First-principles data

| Compound | Symmetry | Theory | Conventional cell volume (hexagonal axes) [Å³] | Number of formula units Z |
|---|---|---|---|---|
| rhombohedral Ti3FeTe6 | R-3, No. 148 | GGA-PBEsol | 662.0 | 3 |